DFT results

* InSb (space group P4/nmm, #129): BEEF-vdW near-Fermi-level density of states (DOS, window half-width ≈ 0.4 eV) 0.411 states/eV per atom
* VTa<sub>4</sub>MoC<sub>6</sub> (space group P-3m1, #164): hybrid DFT (HSE06) near-Fermi-level density of states (DOS, window half-width ≈ 0.4 eV) 0.336 states/eV per atom
* BaAu<sub>2</sub>InBi (space group I-4m2, #119), Ga incorporated on the In sublattice, substituted fraction x = 1/5: hybrid DFT (HSE06) near-Fermi-level density of states (DOS, window half-width ≈ 0.4 eV) 0.402 states/eV per atom
* HfZrCu<sub>2</sub>Ga<sub>2</sub> (space group P-6m2, #187), ordering with P-6m2 symmetry, 25% of pairs unlike: r2SCAN+rVV10 near-Fermi-level density of states (DOS, window half-width ≈ 0.4 eV) 0.467 states/eV per atom
* Zr<sub>6</sub>C<sub>2</sub>NSe<sub>3</sub> (space group C2/m, #12), I incorporated on the Se sublattice (site 1 of 2), substituted fraction x = 1/9: DFT (r2SCAN) near-Fermi-level density of states (DOS, window half-width ≈ 0.4 eV) 0.402 states/eV per atom
* MoPt<sub>2</sub>Si<sub>3</sub> (space group Pmc2<sub>1</sub>, #26): revTPSS near-Fermi-level density of states (DOS, window half-width ≈ 0.4 eV) 0.221 states/eV per atom
* TaNi6Zn (space group P-6m2): DFT-PBEsol (remark: doubtful: the average over energy may be far from the value at the Fermi level itself, and can even change the other way) near-Fermi-level density of states (DOS, window half-width ≈ 0.4 eV) 0.840 states/eV per atom
* Sn3Ge4Si5 (space group Pm), As substituting for Ge (next to 2 Ge and 2 Si), 1 in 8: r2SCAN+SOC near-Fermi-level density of states (DOS, window half-width ≈ 0.4 eV) 0.131 states/eV per atom
* Sr2Ir5Ge4 (space group Fmmm), neutral Ir vacancy (site 2 of 3), 33-atom cell: BEEF-vdW near-Fermi-level density of states (DOS, window half-width ≈ 0.4 eV) 0.404 states/eV per atom
* MoW<sub>2</sub>Ge<sub>3</sub>Si<sub>3</sub> (space group Amm2, #38): DFT (r2SCAN) near-Fermi-level density of states (DOS, window half-width ≈ 0.4 eV) 0.149 states/eV per atom, excess enthalpy over a mechanical mixture of Fmm2 WGeSi and Fmm2 MoGeSi -1.595 meV per atom
* NbW<sub>3</sub>S<sub>7</sub>Se (space group P3m1, #156), neutral S antisite on the W site (site 2 of 3), 36-site supercell: rev-vdW-DF2 near-Fermi-level density of states (DOS, window half-width ≈ 0.4 eV) 0.280 states/eV per atom
* Ti2InN (space group P63/mmc), Er substituting for Ti, 1 in 16: DFT-PBEsol near-Fermi-level density of states (DOS, window half-width ≈ 0.4 eV) 0.672 states/eV per atom, near-E<sub>F</sub> spin polarization -23.11 %, total spin moment per cell 2.304 Bohr magnetons, largest local spin magnetic moment μ<sub>spin</sub> 2.515 Bohr magnetons
* MgCoPtSi<sub>2</sub> (space group C2/m, #12), (1,1) superlattice: M11-L near-Fermi-level density of states (DOS, window half-width ≈ 0.4 eV) 0.454 states/eV per atom
* Co<sub>2</sub>AlSi (space group Fm-3m, #225), FM: DFT (LDA) near-Fermi-level density of states (DOS, window half-width ≈ 0.4 eV) 0.602 states/eV per atom, near-E<sub>F</sub> spin polarization 2.97 %, largest local spin magnetic moment μ<sub>spin</sub> 0.441 Bohr magnetons
* IrCoCuSi (space group F-43m), Au substituting for Cu, 1 in 8: rMS-RPBEl near-Fermi-level density of states (DOS, window half-width ≈ 0.4 eV) 0.583 states/eV per atom
* AuCu2S2 (space group I4/mmm): AM05 near-Fermi-level density of states (DOS, window half-width ≈ 0.4 eV) 0.197 states/eV per atom
* Ca6As3O2 (space group Fmmm), Sb substituting for As (8-fold site), 1 in 9: DFT-PBEsol near-Fermi-level density of states (DOS, window half-width ≈ 0.4 eV) 0.498 states/eV per atom
* Ti2Pd3Te8Se2 (space group P3m1), neutral Te vacancy (site 8 of 8), 45-atom cell: HSEsol near-Fermi-level density of states (DOS, window half-width ≈ 0.4 eV) 0.438 states/eV per atom
* B1 ScP, Se incorporated on the P sublattice, substituted fraction x = 1/27: HISS near-Fermi-level density of states (DOS, window half-width ≈ 0.4 eV) 0.075 states/eV per atom
* NbW<sub>2</sub>CoAl<sub>2</sub> (space group Pmma, #51): r2SCAN+rVV10 near-Fermi-level density of states (DOS, window half-width ≈ 0.4 eV) 0.728 states/eV per atom
* Hf2PdAg3 (space group P4mm), neutral Ag-on-Hf antisite (next to 9 Ag and 1 Pd), 24-atom cell: hybrid DFT (HSE06) near-Fermi-level density of states (DOS, window half-width ≈ 0.4 eV) 0.316 states/eV per atom
* Rb<sub>2</sub>KPdF<sub>6</sub> (space group I4/m, #87), neutral vacancy on the F sublattice (2-fold site), 30-site supercell: DFT-PBEsol near-Fermi-level density of states (DOS, window half-width ≈ 0.4 eV) 0.247 states/eV per atom
* B1 ScS: DFT (r2SCAN) near-Fermi-level density of states (DOS, window half-width ≈ 0.4 eV) 0.547 states/eV per atom
* Ru<sub>6</sub>Co<sub>4</sub>CuNi (space group P3m1, #156), (1,1) superlattice: hybrid DFT (HSE06) near-Fermi-level density of states (DOS, window half-width ≈ 0.4 eV) 0.460 states/eV per atom, near-E<sub>F</sub> spin polarization -6.51 %, largest local spin magnetic moment μ<sub>spin</sub> 2.205 Bohr magnetons